First-principles data

In2CS [I-42d], +4.5% uniaxial strain along [110], other dimensions held by DFT-r2SCAN → threshold energy for strong absorption (10 per micrometer) 2.371 eV, reflectivity at 589 nm 26.88 %, n(589 nm) 3.108, imaginary refractive index (589 nm) 0.356, n(193 nm) 1.805, imaginary refractive index (193 nm) 1.960